| Formula | Space group | System | Functional | Result |
|---|---|---|---|---|
| NaLiY2F8 | Cmcm | holes | HSE06 with spin–orbit coupling | S (600 K, doping 1e+18 cm⁻³) 814 uV/K; S (600 K, doping 1e+19 cm⁻³) 615 uV/K; S (600 K, doping 1e+20 cm⁻³) 418 uV/K; S (600 K, doping 1e+21 cm⁻³) 226 uV/K |
| TiC(100) (Fm-3m) deposited on BN(110) (F-43m) | - | - | r2SCAN+rVV10 | smallest cross-interface atomic separation 3.03 angstrom; dipole potential step across the interface 0.0722 eV |